Calculated properties

TaAs (P63/mmc) was studied in SCAN, where its volume per atom equals 21.1 A^3/atom. Mn(SO₄)Cl (C2/c) was studied in r2SCAN+U, where its energy above hull (E_hull) equals 14 meV per atom and its crystal density equals 3.12 g/cm^3.